Calculated properties

SnGeS<sub>3</sub> (space group #14) was studied in HSE06 hybrid DFT, where its formation energy equals -0.42 eV/atom.
CaP<sub>3</sub> (space group #12) was studied in r2SCAN meta-GGA, where its elastic constant (C11) equals 120 GPa, its elastic constant (C12) equals 18.1 GPa, its elastic constant (C13) equals 27.4 GPa, its elastic constant (C22) equals 134 GPa, its elastic constant (C23) equals 32.6 GPa and its elastic constant (C33) equals 106 GPa.